Simulation summary

Lu₂O₃ (space group R-3c, #167)
functional: hybrid DFT (HSE06)
cell volume V (hexagonal axes): 411.6 Å³
number of formula units Z: 6
volume per atom: 13.72 Å³

Al₂RhLi (space group Fm-3m, #225)
functional: DFT (r2SCAN)
cell volume: 215.2 Å³
number of atoms in the cell: 16
volume per atom: 13.45 Å³

AlAg₂BTe₄ (space group I-4, #82)
functional: DFT (r2SCAN)
volume of the unit cell (16 atoms): 439.5 Å³

Y6UO12 (space group R-3)
functional: DFT (r2SCAN)
cell volume (hexagonal axes): 802.6 Å³
number of formula units Z: 3

In₄Ti₇ (space group R-3m, #166)
functional: DFT (PBEsol)
volume of the unit cell (hexagonal axes, 33 atoms): 614.1 Å³

Cu₆RhPt (space group P-6m2, #187)
functional: MACE-MPA-0 (machine-learned potential)
conventional cell volume (Z = 1): 102.4 Å³

MoReO₅ (space group Cc, #9)
functional: SevenNet-0 (machine-learned potential)
cell volume V (28 atoms): 340.2 Å³

AlCd₂NO₂ (space group Cmc2₁, #36)
functional: SevenNet-l3i5 (machine-learned potential)
unit cell volume (Z = 4): 344.7 Å³

ordered Hf₀.₅Ti₀.₅O₂ (space group P2/c, #13)
functional: DFT (r2SCAN)
cell volume V (12 atoms): 125.6 Å³

ordered Zr₀.₂₅Ti₀.₇₅O₂ (space group Cmmm, #65)
functional: DFT (r2SCAN)
volume of the unit cell: 264.0 Å³
number of atoms in the cell: 24

YbKSe₂ (space group P6₃/mmc, #194)
functional: DFT (PBEsol)
unit cell volume: 217.8 Å³
number of atoms in the cell: 8

ZnInMoO4 (space group Imma)
functional: r2SCAN+U
unit cell volume: 346.4 Å³
number of atoms in the cell: 28

Lu₆Se₅ (space group C2/m, #12)
functional: PET-MAD-S 1.6 (machine-learned potential)
unit cell volume (22 atoms): 513.7 Å³
volume per atom: 23.35 Å³

AgPu2O8 (space group C2/m)
functional: DFT (r2SCAN)
unit cell volume (Z = 2): 322.5 Å³
volume per atom: 14.66 Å³

ReHfSe₃Te (space group P3m1, #156)
functional: DFT (LDA)
volume of the conventional unit cell: 132.4 Å³
number of formula units Z: 1

Sc₄AsTe₂Se₂ (space group C2/m, #12)
functional: r2SCAN+SOC
volume of the conventional unit cell: 443.6 Å³
number of formula units Z: 2
volume per atom: 24.65 Å³

cubic perovskite MoBaO₃
functional: DFT (PBEsol)
unit cell volume (5 atoms): 64.70 Å³
volume per atom: 12.94 Å³

ZrSc₂As (space group Cmcm, #63)
functional: DFT (r2SCAN)
unit cell volume (16 atoms): 336.0 Å³
volume per atom: 21.00 Å³

ZrCl₂ (space group P3m1, #156)
functional: r2SCAN+rVV10
unit cell volume (15 atoms): 318.4 Å³

TaTiO₄ (space group P-4m2, #115)
functional: DFT (LDA)
cell volume V: 58.61 Å³
number of atoms in the cell: 6

Ti3TlN (space group Pm-3m)
functional: DFT (PBEsol)
cell volume V: 71.96 Å³
number of atoms in the cell: 5
volume per atom: 14.39 Å³

C15 Ru₂La (space group Fd-3m, #227)
functional: PET-OMAD-S (machine-learned potential)
unit cell volume (24 atoms): 441.4 Å³

delafossite CuInO2 (space group R-3m)
functional: DFT (PBE)
unit cell volume (hexagonal axes): 170.8 Å³
number of atoms in the cell: 12

Bi₃Pd₄CaBa₂ (space group P-4m2, #115)
functional: r2SCAN+rVV10
volume of the unit cell: 261.5 Å³
number of atoms in the cell: 10
volume per atom: 26.15 Å³